hexagonal CoP in P63/mmc | PET-OMat-S (machine-learned potential) | cell volume: 47.84 Å³ | number of atoms in the cell: 4